DFT results

Compound	Space group	Functional	Result
Mo6La3PbO24	P1, triclinic	r2SCANh	volume of the conventional unit cell 1018 Å³; number of atoms in the cell 68; volume per atom 14.97 Å³
Mo2CrRhN	P4/mmm	GGA-PBEsol	volume of the conventional unit cell (Z = 1) 62.13 Å³; volume per atom 12.43 Å³
CaTe3	P-3m1, trigonal	r2SCAN+rVV10	volume of the conventional unit cell (Z = 3) 385.2 Å³
CuSc2O	R3m	LDA	volume of the conventional unit cell (hexagonal axes, Z = 3) 163.6 Å³; volume per atom 13.63 Å³
PbHgSrBa	F-43m, cubic	BEEF-vdW	volume of the conventional unit cell (Z = 4) 600.2 Å³
AlMn9	P2_1, monoclinic	r²SCAN	volume of the conventional unit cell 284.4 Å³; number of atoms in the cell 20
gallium bismuthide	R-3m, rhombohedral	r²SCAN	volume of the conventional unit cell (hexagonal axes) 158.5 Å³; number of atoms in the cell 6
Mn13Er4B4	Cmmm, orthorhombic	GGA-PBE	volume of the conventional unit cell (42 atoms) 623.7 Å³
Ir7Ag	P4/mmm, tetragonal	HSE12s+SOC	volume of the conventional unit cell (8 atoms) 114.9 Å³
ZnMg3Ca	I4mm, tetragonal	BEEF-vdW	volume of the conventional unit cell 255.9 Å³; number of formula units Z 2; volume per atom 25.59 Å³
PbTi5	Cmmm, orthorhombic	GGA-PBEsol	volume of the conventional unit cell (12 atoms) 212.0 Å³
YO2	Immm, orthorhombic	r²SCAN	volume of the conventional unit cell 162.0 Å³; number of atoms in the cell 12
TaSi2C3	P3m1, trigonal	GGA-PBEsol	volume of the conventional unit cell 69.66 Å³; number of atoms in the cell 6
NbNi6Sn	P4/mmm	PET-OMat-S (machine-learned potential)	volume of the conventional unit cell (Z = 1) 101.4 Å³; volume per atom 12.68 Å³
CuAg	R-3m, rhombohedral	GGA-PBEsol	volume of the conventional unit cell (hexagonal axes) 85.53 Å³; number of formula units Z 3
dicopper trioxide	Pn-3m, cubic	TPSS	volume of the conventional unit cell 102.1 Å³; number of formula units Z 2
CaCu5-type LaNi5	P6/mmm	r²SCAN	volume of the conventional unit cell (Z = 1) 83.88 Å³; volume per atom 13.98 Å³
tantala	Cmmm, orthorhombic	r²SCAN	volume of the conventional unit cell 194.0 Å³; number of atoms in the cell 14
Rh3ScSi7	R-3c, rhombohedral	r²SCAN	volume of the conventional unit cell (hexagonal axes) 962.9 Å³; number of atoms in the cell 66; volume per atom 14.59 Å³
V4MnSb2	I4/mcm	GGA-PBE	volume of the conventional unit cell 462.0 Å³; number of formula units Z 4; volume per atom 16.50 Å³
AuBSe2	I-42d, tetragonal	vdW-DF-C09	volume of the conventional unit cell (Z = 4) 306.7 Å³; volume per atom 19.17 Å³
Ni2Pd9Se	P4/mmm, tetragonal	GGA-PBEsol	volume of the conventional unit cell (12 atoms) 170.3 Å³
In4ZnMgO8	Amm2, orthorhombic	MACE-MPA-0+D3(BJ) (machine-learned potential)	volume of the conventional unit cell 330.3 Å³; number of formula units Z 2
LaTc4Si2	Cmmm	r²SCAN	volume of the conventional unit cell 240.2 Å³; number of atoms in the cell 14
Sn2TiO4	Pbam, orthorhombic	r2SCAN+rVV10	volume of the conventional unit cell 424.2 Å³; number of formula units Z 4
NbTaP2	Cm, monoclinic	PET-OMat-S (machine-learned potential)	volume of the conventional unit cell 385.1 Å³; number of formula units Z 6
AgCo2Tm5	I4/mcm, tetragonal	revTPSS	volume of the conventional unit cell 689.9 Å³; number of atoms in the cell 32; volume per atom 21.56 Å³
Mo2Cu3O10	P2_1/c, monoclinic	r2SCAN+U	volume of the conventional unit cell (30 atoms) 414.6 Å³
Cr2ZnTeSe3	R-3m, rhombohedral	GGA-PBEsol	volume of the conventional unit cell (hexagonal axes, Z = 6) 896.3 Å³
CoSmH6	R-3m, rhombohedral	r²SCAN	volume of the conventional unit cell (hexagonal axes, Z = 3) 185.0 Å³
hcp Li	P63/mmc	MEAM (force field)	volume of the conventional unit cell 42.52 Å³; number of atoms in the cell 2
InAg2Br5	Cmcm, orthorhombic	GGA-PBEsol	volume of the conventional unit cell (Z = 4) 969.4 Å³